Simulation summary

| Crystal | Space group | Theory | Result |
|---|---|---|---|
| Sc7Zr2 | P-31m | r²SCAN | R at λ = 450 nm 49 %; R at λ = 550 nm 52 %; R at λ = 633 nm 52 %; R at λ = 650 nm 53 % |
| AuIn$_{17}$Se$_{27}$ | P1 | r2SCAN+rVV10 | B$_0$ 30 GPa |